compound  space group  system  functional  average screening-induced shift of the oxygen 1s level [eV]
Cu3Ta7O19  P63/m  element: O  DFT-r2SCAN  1.27